Computed values

Rb2ZnBr4 (P21/m), (011) surface
functional: r²SCAN
surface energy σ: 0.10 J/m²

orthorhombic La2Cu2Sn(061) surface (Cmmm, orthorhombic)
functional: r²SCAN
surface energy σ: 0.92 J/m²

orthorhombic HfPtGe(001) surface (Pnma, orthorhombic), 11.5 Å film
functional: mBEEF
remark: doubtful: it includes the strain energy of another functional's geometry
surface energy σ: 2.17 J/m²

ZnTiN2 (I-42d), (101) surface
functional: r²SCAN
remark: may be polar
surface energy σ: 2.14 J/m²